Calculated properties

Calculations on full-Heusler Co2MnAl with r²SCAN yield an energy above the ground-state hull of 0.0 meV/atom, a crystal binding energy relative to isolated atoms of 4.42 eV per atom, a DOS at the Fermi level of 0.41 per eV per atom, a γ_band of 3.88 mJ/(mol K²) and a ρ of 7.31 g/cc.
Calculations on La2Ir3PdGe4 [P-4m2] with r²SCAN yield an energy above the ground-state hull of 19 meV/atom, a crystal binding energy relative to isolated atoms of 5.75 eV per atom, a DOS at the Fermi level of 0.61 per eV per atom, a γ_band of 14.3 mJ/(mol K²), a ρ of 10.97 g/cc and a formation energy per atom including spin-orbit coupling of -0.854 eV per atom.